Simulation summary

According to mBJ, orthorhombic Ba3SrGe2O8 (Amm2) (+3% shear strain between [100] and [010]) has a conduction-band effective mass of 0.51 m0.

According to DFT-r2SCAN, LiMnNpS4 (C2/c) has a conduction-band effective mass of 0.79 m0.

At the DFT-r2SCAN level, NaHg2AlS4 (I-42m) shows a conduction-band effective mass of 0.18 m0.

At the N12 level, cubic Sr6SnO8 (Fm-3m) shows a conduction-band effective mass of 0.41 m0.

At the r2SCAN+U level, cubic V2SiO4 (Fd-3m) shows a conduction-band effective mass of 1.40 m0.

At the DFT-r2SCAN level, Na2CdPd2O6 (C2/m) shows a conduction-band effective mass of 2.20 m0.

According to r2SCAN+rVV10, Pd(AsF6)2 (P-1) has a conduction-band effective mass of 6.90 m0.

At the TASK level, tetragonal Y2NbVO8 (I-4m2) shows a conduction-band effective mass of 1.74 m0.

At the DFT-HSE06 level, Li2CdSTe (P3m1) (+1.5% biaxial strain in the (0001) plane) shows a conduction-band effective mass of 0.18 m0.

At the DFT-r2SCAN level, orthorhombic K2ZnSi2O6 (C222_1) shows a conduction-band effective mass of 0.47 m0.

At the r2SCAN+D3(BJ)-ATM level, monoclinic C5H5ClIP (P2_1/m) (remark: doubtful) shows a conduction-band effective mass of 2.46 m0.

At the DFT-r2SCAN level, orthorhombic Ba6Ti5OS15 (C222_1) shows a conduction-band effective mass of 1.30 m0.